First-principles data

Task: estimate the r2SCAN meta-GGA result for AuPtZr4 (P4/mcc).
Answer: first-neighbor distance r(Au–Au) 2.75 angstrom, first-neighbor distance r(Pt–Pt) 2.75 angstrom and shortest Zr–Pt distance 2.85 angstrom